First-principles data

chalcopyrite ZnSnP2 [I-42d]
functional: SCAN
enthalpy of formation: -0.23 eV/atom
lab value: formation enthalpy = -86.6 kJ/mol, or -0.224 eV/atom